Calculated properties

tetragonal Tl2TiHf in I4/mmm, #139 | r2SCAN meta-GGA | unit cell volume: 168.0 Å³ | number of atoms in the cell: 8 | volume per atom: 21.00 Å³
orthorhombic Hg2Pb2MgTe5 in Imm2, #44 | PET-OMat-S (machine-learned potential) | volume of the conventional unit cell: 819.8 Å³ | number of formula units Z: 2
orthorhombic lutetium(III) selenide (Lu2Se3) in Immm, #71 | PET-MAD-S 1.6 (machine-learned potential) | conventional cell volume: 270.7 Å³ | number of atoms in the cell: 10 | volume per atom: 27.07 Å³
orthorhombic GeSiO4 in Pmma, #51 | GGA-PBE | cell volume V: 230.3 Å³ | number of formula units Z: 2
Ba2ZnAu in P3m1 | WC | unit cell volume: 145.0 Å³ | number of formula units Z: 1 | volume per atom: 36.25 Å³
Rh3Pb2S2 in R-3m | GGA-PBE | volume of the unit cell (hexagonal axes, 21 atoms): 410.6 Å³
orthorhombic NiCo2RuSi8 in Cmmm, #65 | PET-OMat-S (machine-learned potential) | unit cell volume (Z = 2): 326.8 Å³
triclinic Na12Co4TeO28C4P3 in P1, #1 | r²SCAN+U | unit cell volume (52 atoms): 619.3 Å³
rhombohedral Pt3Ca2Si in R-3m, #166 | DFT-LDA | cell volume (hexagonal axes, 18 atoms): 309.1 Å³
Ba3SbClBr2 in P4/mmm | PET-MAD-S 1.6 (machine-learned potential) | cell volume V: 305.4 Å³ | number of formula units Z: 1
hexagonal GaInZn2O5 in P6_3/mmc, #194 | r²SCAN+rVV10 | conventional cell volume (18 atoms): 209.2 Å³ | volume per atom: 11.62 Å³
rhombohedral ZnCd3S3Se in R3m, #160 | GGA-PBEsol | unit cell volume (hexagonal axes): 577.3 Å³ | number of formula units Z: 3 | volume per atom: 24.05 Å³
hexagonal Ag3SrSi2 in P6/mmm, #191 | GGA-PBEsol | volume of the conventional unit cell (Z = 1): 116.5 Å³ | volume per atom: 19.42 Å³
orthorhombic Pb4Se3Te in Fmmm, #69 | GGA-PBEsol | cell volume V (64 atoms): 1899 Å³
monoclinic Ru2CuKO6 in C2/m, #12 | r²SCAN+rVV10 | unit cell volume (Z = 2): 283.2 Å³
Nb3NiZn in I4mm | GGA-PBE | conventional cell volume: 159.8 Å³ | number of atoms in the cell: 10 | volume per atom: 15.98 Å³
monoclinic Ga3In3Sb2P4 in Cm, #8 | GGA-PBEsol | cell volume: 604.6 Å³ | number of formula units Z: 2
LiBSe2 in Cm | PET-OMat-S (machine-learned potential) | cell volume: 178.4 Å³ | number of formula units Z: 2
tetragonal ScMgON in P4/mmm, #123 | r2SCAN meta-GGA | unit cell volume (4 atoms): 42.28 Å³
WMo2Ge4Si2 in Fmm2 | r2SCAN meta-GGA | unit-cell volume (36 atoms): 521.8 Å³
cubic Cu7Si in Fm-3m, #225 | r²SCAN-L | unit cell volume: 377.6 Å³ | number of formula units Z: 4
cubic Ca8N4Se in F-43m, #216 | r2SCAN meta-GGA | unit cell volume (52 atoms): 1197 Å³
hexagonal silicon carbide (SiC) in P6_3/mmc, #194 | WC | conventional cell volume: 34.02 Å³ | number of formula units Z: 2
MgCd2ZnS4 in R3m | WC | volume of the unit cell (hexagonal axes): 554.7 Å³ | number of formula units Z: 3 | volume per atom: 23.11 Å³